We ran DFT-HSE06 on Cu2Al3 (P-3m1) and found that its unit cell volume (Z = 1) is 73.90 Å³ and its volume per atom is 14.78 Å³.
We ran DFT-PBEsol on Rh2Co5Ni (R3m) and found that its unit cell volume (hexagonal axes) is 274.7 Å³, its number of atoms in the cell is 24 and its volume per atom is 11.44 Å³.